First-principles data

Tl₂Ti₂O₇ (space group C2/m) by r²SCAN -> volume of the unit cell (Z = 2) 321.2 Å³, volume per atom 14.60 Å³
La2ScAg3 (space group P4/mmm) by HSEsol -> cell volume (6 atoms) 145.7 Å³
In₄AsBi₃ (space group Pmm2) by HISS -> cell volume 278.9 Å³, number of atoms in the cell 8
Cd4SnSe2Te3 (space group C2) by PET-OMAD-S (machine-learned potential) -> unit-cell volume (Z = 2) 515.8 Å³, volume per atom 25.79 Å³